DFT results

crystal  symmetry  functional  remark  result
ordered Mg0.25Hg0.75Se  I-42m  HSE06+SOC  -  intrinsic carrier density at 600 K 1.5e+16 cm^-3; intrinsic carrier density at 900 K 2.8e+17 cm^-3
Sn4GeTe4Se  R3m  HSE06+SOC  -  intrinsic carrier density at 300 K 2.1e+17 cm^-3; intrinsic carrier density at 600 K 3.2e+18 cm^-3; intrinsic carrier density at 900 K 1.2e+19 cm^-3
LaYO2Te  I4mm  r2SCAN+SOC  -  intrinsic carrier density at 900 K 2.9e+15 cm^-3
copper aluminum ditelluride  Pm  r2SCAN+SOC  The undoped crystal's own electrons and holes change the coefficient by 10 μV/K or more up to 10¹⁸ per cm³ at 900 K, and the second set's often at heavier doping and lower temperature too. Those values hang on the gap, and on giving electrons and holes the same relaxation time. r2SCAN usually makes a gap too narrow. HSE06 gives these bands a gap of 1.30 eV  intrinsic carrier density at 600 K 3.9e+15 cm^-3; intrinsic carrier density at 900 K 1.9e+17 cm^-3